Computed values

In experiments on GeO2 (P3121), the band gap is 6.6 eV (hexagonal, quartz type). According to hybrid DFT (HSE06), quartz-type germanium oxide has a calculated minimum vertical gap between the valence and conduction bands of 5.52 eV.

In the lab, PbS (rocksalt, Fm-3m) shows a smallest direct gap of 0.41 eV (300 K). According to DFT (PBE), PbS (lead sulphide) [Cmcm] has a calculated minimum vertical gap between the valence and conduction bands of 1.20 eV.